DFT results

Calculations on PdPtNi₂ [Pmm2] with PBEsol yield a cell volume (4 atoms) of 51.10 Å³.
With BEEF-vdW, we obtain for spinel CdCr2O4 [Fd-3m] a cell volume of 664.7 Å³ and a number of formula units Z of 8.
Calculations on SrCa(CO₃)₂ [R3̄] with HSE06 yield a cell volume (hexagonal axes) of 401.4 Å³ and a number of formula units Z of 3.
Calculations on Fe₂PtNi [Cmmm] with MACE-MPA-0 (machine-learned potential) yield a cell volume (8 atoms) of 103.3 Å³.